DFT results

Crystal & Symmetry & System & Theory & Mean absorption cross section per unit volume of a small sphere in water at wavelengths from 400 to 700 nm [μm² per μm³] & Mean absorption cross section per unit volume of a small sphere in water at wavelengths from 700 to 1350 nm [μm² per μm³] & Mean imaginary relative permittivity ε″ due to interband transitions in the 800–2500 nm range \\
\hline
TiW$_6$Re$_3$ & P4/mmm & wavelength: 633, thickness: 10 & PBEsol & 9.6 & 4.2 & 83.6 \\